formula; symmetry; functional; theoretical band gap [eV]
TaHfC₂; P6̄m2; r2SCAN meta-GGA; 0.00